- Ge2Sn4Se5Te in P3m1, No. 156, -1% isotropic strain within the (11-20) plane: TPSS energy relative to the unstrained cell 1.364 meV/atom, mean in-plane stress, positive in tension -0.837 GPa
- tantalum beryllium boride TaBe2B2 in I4/mmm, No. 139: DFT-r2SCAN net magnetic moment 0.00 μB per atom